DFT (r2SCAN) run on trigonal Cs3AgTe2O8 (P-3m1, no. 164) finished: energy spacing of the two uppermost valence bands = 0.00 eV
r2SCAN with HSE06 band edges run on tetragonal ZnCN2 (I-42d, no. 122), zinc-site indium finished: zero-phonon line for hole capture in charge state -1 = 2.82 eV, Franck-Condon shift dFC for capture of a hole by a center of charge -1 = 1.12 eV, mean phonon energy ħω for hole capture at q = -1 = 60 meV, HR factor S, lower limit (h⁺ capture, charge state -1) = 18.8, classical NMP hole-capture barrier (initial charge state -1) = 0.64 eV, luminescence band maximum for radiative capture of a hole by the defect with charge -1 = 1.70 eV